Computed values

Q: What does r2SCAN+rVV10 give for amorphous In68Al20Si6Sn6 oxide (remark: a learned potential made the glass)?
A: The ⟨Z*⟩ of Al is 2.85 e, the ⟨Z*⟩ of In is 3.24 e, the ⟨Z*⟩ of O is -2.06 e, the ⟨Z*⟩ of Si is 3.28 e and the ⟨Z*⟩ of Sn is 3.96 e.

Task: estimate the r2SCAN+rVV10 result for Zn₀.₆₇Ga₀.₂₅In₀.₀₈O₁.₁₆₅ glass (remark: a learned potential made the glass).
Answer: ⟨Z*⟩ of Ga 2.83 e, ⟨Z*⟩ of In 3.11 e, ⟨Z*⟩ of O -2.03 e and ⟨Z*⟩ of Zn 2.10 e

Q: What does r2SCAN+rVV10 give for S₆₂Ga₂₀Ge₁₈ glass (remark: a learned potential made the glass)?
A: The ⟨Z*⟩ of Ga is 2.53 e, the ⟨Z*⟩ of Ge is 2.58 e and the ⟨Z*⟩ of S is -1.56 e.

Q: What does r2SCAN+rVV10 give for amorphous In65W18Ge11Si6 oxide (remark: a learned potential made the glass)?
A: The ⟨Z*⟩ of Ge is 3.55 e, the ⟨Z*⟩ of In is 3.38 e, the ⟨Z*⟩ of O is -2.01 e, the ⟨Z*⟩ of Si is 3.32 e and the ⟨Z*⟩ of W is 5.21 e.